tetragonal Ti4IrAg (P4/mmm) by r2SCAN meta-GGA -> Drude plasma energy ħΩ_p 3.31 eV, v_F,rms 3.62 ×10⁵ m/s, λ × ρ_0 17.1 ×10⁻¹⁶ Ω m², smallest intraband plasma frequency 2.55 eV, maximum plasma energy ħω_p 3.63 eV, product of resistivity and electron mean free path along the most favourable axis 14.4 ×10⁻¹⁶ Ω m²